At the HSE06 level, Mg7PbS4Se2Te2 (I4mm) (remark: doubtful: it includes the strain energy of another functional's geometry) shows a Pb4S2SeTe–Mg4S2SeTe mixing energy (P4mm endmembers as reference) of 52.29 meV per atom. According to r²SCAN, a ZrNiGa2(101) slab (I4mm) (Ni-terminated, with Ga beneath) has a work function of 4.48 eV. According to TM, Mg2ZnTe3 (P-3m1) has a DOS within ~0.2 eV of EF of 0.192 states/eV per atom. According to MS2, Th7Rh3 (P63mc) has a unit-cell parameter a of 9.884 Å and a lattice parameter c of 6.186 Å. In experiments on Th7Rh3 (P63mc), a = 10.031, c = 6.287 Å (D102). At the r²SCAN+rVV10 level, In3AsTe3 (Cm) shows a second-order elastic constant C46 of 4.6 GPa. At the HSE06 + spin-orbit coupling level, RhB (P63/mmc) shows an undoped Seebeck coefficient at room temperature in the density-of-states scattering model of -1 μV/K, an undoped Seebeck coefficient at 600 K in the density-of-states scattering model of -1 μV/K and an undoped Seebeck coefficient at 900 K in the density-of-states scattering model of -1 μV/K. According to r²SCAN, BaSr3Ca2 (Cmcm) has a number of interstitial electrons per formula unit of 0.23. At the r²SCAN+rVV10 level, a TaOI2Br(201) slab (Cm) shows an E_surf of 0.16 J m⁻². At the r²SCAN level, Zr2RhCu (P21/m) shows a (ρλ)_max (worst transport axis) of 22.2 ×10⁻¹⁶ Ω m². According to r²SCAN+rVV10, Ba3AsOCl (P21/m) has an electron effective mass along [010] of 0.41 m₀, an effective electron mass at 3° to the a direction of 0.59 m₀ and an electron mass 3° off the ab-plane normal of 6.0 m₀. At the r²SCAN+rVV10 with HSE06 band edges level, Sb vacancy in Al2SbAs (I-42d) (in the growth that favours it most) (remark: further charges may be stable) shows an energy of formation for net charge -3 with the electron chemical potential at the VBM of 8.00 eV. At the r²SCAN + spin-orbit coupling level, Cs2Cu2GeBr6 (C2/m) shows a spin-orbit-induced spin splitting in the valence band of 0.00 meV, a valence-band spin-splitting constant of 0.00 eV Å, a conduction-band spin splitting Δc of 0.00 meV and a spin-splitting parameter α of the conduction band of 0.00 eV Å. According to r²SCAN, the (10-10) surface of Ba5Ga5Sn (P-6m2) (ending in half a plane of Ba over 2 Ga) has a work function of 1.98 eV. At the r²SCAN-L level, orthorhombic CaCl2 (Pnnm) shows a ΔEf of -2.65 eV atom⁻¹. When CaCl2 (Pnnm) is measured, the formation enthalpy is -795.4 kJ/mol (298 K). According to HSE06, Rb3Lu(AsO4)2 (P-3m1) has a theoretical band gap of 5.64 eV. At the r²SCAN level, Rb6TiF12 (R-3) shows a Js of 0.057 T and a spin polarization at the Fermi level of -100 %.